formula	space group	theory	result	measured
monoclinic YBi3Fe4O12	Pm, #6	r2SCAN+U	density 6.80 g/cm³; energy above competing phases 38 meV/atom	-
Sc2Rh3Ir	P63/mmc	r2SCAN	density 10.09 g/cm³; energy above competing phases 36 meV/atom; cohesive energy 6.02 eV/atom; states at Fermi level 0.31 per eV per atom	-
monoclinic KSc2InSe4	P2/m, #10	r2SCAN+rVV10	density 4.59 g/cm³; energy above competing phases 15 meV/atom; cohesive energy 4.48 eV/atom	-
triclinic Na2CuNiO4	P-1, #2	r2SCAN+U	density 4.86 g/cm³; energy above competing phases 26 meV/atom	-
trigonal cadmium dihydroxide	P31m, #157	r2SCAN+D4	density 4.87 g/cm³; energy above competing phases 40 meV/atom	Cd(OH)2 (P-3m1): density = 4.79 g/cm³ (given as specific gravity)
tetragonal CrCoPt2	P4/mmm, #123	r2SCAN	density 14.92 g/cm³; cohesive energy 5.17 eV/atom; states at Fermi level 0.59 per eV per atom	-
tetragonal niobium(V) iodide	I4, #79	r2SCAN+rVV10	density 4.85 g/cm³; cohesive energy 2.82 eV/atom	NbI5 (monoclinic, P21/c): density = 5.32 g/cm³ (298 K)
rhombohedral Co3InSnS2	R-3m, #166	PBE	density 7.11 g/cm³; energy above competing phases -32 meV/atom; cohesive energy 4.17 eV/atom	-
triclinic cupric tungstate	P-1, #2	PBE	density 7.19 g/cm³; energy above competing phases 50 meV/atom; cohesive energy 5.66 eV/atom	density = 7.5 g/cm³ (298 K)
V3OF5	Pmn21	r2SCAN	density 4.13 g/cm³; energy above competing phases -5 meV/atom; cohesive energy 5.38 eV/atom	-
tetragonal NaBaPb3	I4mm, #107	r2SCAN	density 7.36 g/cm³; energy above competing phases 124 meV/atom; cohesive energy 2.69 eV/atom; states at Fermi level 0.39 per eV per atom	-
tetragonal Ba4NiCoN4	P4/mmm, #123	PBE	density 5.56 g/cm³; cohesive energy 4.26 eV/atom; states at Fermi level 0.30 per eV per atom	-